Calculated properties

PtCu3 in I4/mmm by DFT (r2SCAN) -> phonon-limited in-plane resistivity ρ_ab at 300 K 2.884 μΩ-cm, ρ_c (phonon-limited, 300 K) 2.562 μΩ-cm, λ_ep 0.107, conduction-electron mean free path at 300 K 36.04 nm [experiment: PtCu3 (Fm-3m): resistivity = 1.8 μΩ cm (298 K, disordered, phonon part only)]
PdScSi in P-6m2 by DFT (r2SCAN) (remark: doubtful) -> phonon-limited in-plane resistivity ρ_ab at 300 K 33.08 μΩ-cm, ρ_c (phonon-limited, 300 K) 41.26 μΩ-cm, λ_ep 0.792, conduction-electron mean free path at 300 K 7.895 nm
WVNb in P3m1 by DFT (r2SCAN) -> phonon-limited in-plane resistivity ρ_ab at 300 K 16.39 μΩ-cm, ρ_c (phonon-limited, 300 K) 16.27 μΩ-cm, λ_ep 0.747, conduction-electron mean free path at 300 K 4.410 nm
CuIrBa2 in R3m by DFT (r2SCAN) (remark: doubtful) -> phonon-limited in-plane resistivity ρ_ab at 300 K 27.69 μΩ-cm, ρ_c (phonon-limited, 300 K) 15.32 μΩ-cm, λ_ep 0.091, conduction-electron mean free path at 300 K 28.21 nm